Calculated properties

Crystal; Symmetry; Method; Volume of the conventional unit cell (18 atoms) [Å³]; Volume per atom [Å³]
Mg8Ga; I4/mmm; MACE-MPA-0 (machine-learned potential); 395.8; 21.99